| Formula | Symmetry | System | Method | Remark | Result |
|---|---|---|---|---|---|
| HfNiRhAu | Pmmm | - | DFT (r2SCAN) | - | color coordinate L* 82; CIELAB a* 0.00; yellowness (b*) 0.00; chroma in the CIE L*a*b* colour space 1 |
| CoSi2 on Si(001), with segregated Ge | - | - | DFT (r2SCAN) | - | specific interfacial energy 1.25 J m-2 |
| Rb2Cu3CrF12 | C2/m | - | r2SCAN+U | - | magnetic moment at the Cr site 1.64 μB |
| SrMgAgSn2 | I-4m2 | - | HSE03 | - | electronic density of states near the Fermi level (within about 0.2 eV) 0.205 states/eV per atom; Voigt–Reuss–Hill shear modulus 26.02 GPa; E_Hill 65.85 GPa; C11 77.99 GPa; C12 25.96 GPa; C13 29.76 GPa |
| ordered CsLiSe0.5S0.5(100) slab | C2/m | - | DFT (r2SCAN) | the crystal distorts in a learned potential | surface electron affinity at the semilocal level 2.43 eV; surface ionization potential (semilocal DFT) 4.53 eV |
| Cu2ZnSiTe3S | Cm | (110) surface, ending in half a plane of Zn over Te, from the bulk band edges | DFT (r2SCAN) | - | conduction band minimum below the vacuum level 4.3 eV |
| K2PdSe2 | Immm | - | r2SCAN+rVV10 | - | single-axis rms displacement u_rms (K, 298 K) 0.140 Å; single-axis rms displacement u_rms (Pd, 298 K) 0.099 Å; single-axis rms displacement u_rms (Se, 298 K) 0.112 Å |
| CaRh3Sb2 | C2/m | - | DFT (r2SCAN) | - | per-atom electron population of the occupied Rh(4d) states 8.5; mean energy of the filled rhodium 4d states measured from the Fermi level -2.36 eV; per-atom electron population of the occupied Sb(5s) states 1.6; mean energy of the filled antimony 5s states measured from the Fermi level -10.24 eV; per-atom electron population of the occupied Sb(5p) states 3.5; mean energy of the filled antimony 5p states measured from the Fermi level -3.91 eV |